Computed values

We ran r2SCAN+rVV10 on trigonal Ge2Sb2Te5(0001) with a rhombohedral YOF(0001) overlayer and found that its work of interfacial separation is 0.23 J m⁻², its shortest interatomic distance across the interface is 3.20 Å and its interfacial dipole is 0.05 eV.
When Y6Mg5Sn intermetallic [Cmmm] is calculated with DFT-r2SCAN, the 400–700 nm absorption cross section per volume of a sphere in water in the small-particle limit is 18 μm²/μm³ and the 700–1350 nm absorption cross section per volume of a sphere in water in the small-particle limit is 5.1 μm²/μm³.
We ran DFT-r2SCAN on Pd13Zn2 intermetallic [P-1] and found that its Pd-4d N(E_F) per eV per Pd atom is 1.24 and its Zn-3d N(E_F) per eV per Zn atom is 0.010.
When Co21B6Sb2 [Fm-3m] is calculated with DFT-r2SCAN, the plasma frequency is 2.62 eV, the root-mean-square Fermi velocity is 1.70 ×10⁵ m/s, the ρλ is 14.9 ×10⁻¹⁶ Ω m² and the current spin polarisation P is 55 %.
When C11H12O5 [Cc] is calculated with r2SCAN+rVV10, the average volume per atom is 8.7 Å^3/atom.
We ran linear response in r2SCAN on cobalt palladium arsenide (CoPdAs) [P-62m] and found that its λ_ep (r2SCAN) is 0.16.
When Cd2FeO3Cl [P4/nmm] is calculated with r2SCAN+D3(BJ), the average volume per atom is 13.8 Å^3/atom.
When cadmium lead tin sulfide (Cd2Pb3Sn3S8) [Pmm2] (+1% uniaxial strain along [100]) is calculated with DFT-r2SCAN, the average volume per atom is 24.5 Å^3/atom.
We ran r2SCAN+rVV10 shifted to the HSE06 gap on CsPdPS4 [I4/mcm] and found that its lowest photon energy with direct absorption coefficient α_dir ≥ 1 μm⁻¹ is 3.22 eV, its calculated absorption edge offset above E_g is 0.52 eV, its lowest photon energy with direct absorption coefficient α_dir ≥ 10 μm⁻¹ is 3.38 eV, its direct absorption coefficient at 589 nm is 0.00 per μm and its theoretical maximum power conversion efficiency of a 0.5 μm thick solar cell from direct absorption is 2.9 %.
We ran r2SCAN + spin-orbit coupling on tetragonal In2S3 and found that its a-axis electrical conductivity per relaxation time σ/τ of the undoped material at 900 K is 0.0019 ×10¹⁸ per Ω m s and its relaxation-time-normalized electrical conductivity of the undoped crystal parallel to the c axis at 900 K is 0.0014 ×10¹⁸ per Ω m s.
When TaNi2 on ZnO(0001) is calculated with r2SCAN with HSE06 band edges (remark: this method failed its lab check), the electron injection barrier is -0.71 eV and the hole injection barrier is 3.21 eV.
We ran SevenNet-0 (machine-learned potential) on Ta2ReS4Se2 [P3m1] (remark: doubtful: it includes the strain energy of another functional's geometry) and found that its E_form is -0.74 eV atom⁻¹.